Simulation summary

## V12CoSi3 [Pmmm]
r²SCAN results
net magnetization: 0.00 μ_B/atom

## Cr₄GaAgSe₈ [F4̄3m]
r²SCAN results
net magnetization: 0.86 μ_B/atom